Calculated properties

| formula | space group | theory | result |
|---|---|---|---|
| HfRh2Al5 | I4/mmm | r²SCAN | mean interband ε2 from 800 to 2500 nm 25 |
| GeSb4Te6S | P-3m1 | r2SCAN+rVV10 | mean on site force constant (Ge) 43 N/m; mean on site force constant (Sb) 73 N/m; mean on site force constant (Te) 72 N/m; mean on site force constant (S) 44 N/m |